DFT results

formula  space group  method  remark  HSE06 mean altermagnetic band splitting [eV]
BaO₁₂Os₂Sr₃Y₂  No. 201  a study of an altermagnet's splitting in HSE06 (with r²SCAN's k-mesh correction)  from a coarse k-mesh  0.009